Simulation summary

| Compound | Symmetry | Method | Result |
|---|---|---|---|
| TiTaC | P3m1, #156 | PET-OMat-S (machine-learned potential) | unit cell volume 40.65 Å³; number of atoms in the cell 3 |
| GeSi3O8 | C2/m, #12 | PBE+D3(BJ) | unit cell volume 199.2 Å³; number of formula units Z 2 |